Simulation summary

crystal  method  remark  phonon heat capacity C$_{v}$(100 K) in the harmonic approximation [kJ/(kg K)]  phonon heat capacity C$_{v}$(150 K) in the harmonic approximation [kJ/(kg K)]  phonon heat capacity C$_{v}$(200 K) in the harmonic approximation [kJ/(kg K)]  phonon heat capacity C$_{v}$(250 K) in the harmonic approximation [kJ/(kg K)]  phonon heat capacity C$_{v}$(300 K) in the harmonic approximation [kJ/(kg K)]  phonon heat capacity C$_{v}$(400 K) in the harmonic approximation [kJ/(kg K)]
a-Al$_{25.1}$Si$_{10.1}$Zr$_{2.3}$O$_{62.5}$  r2SCAN+rVV10  a learned potential made the glass  0.223  0.383  0.523  0.638  0.731  0.862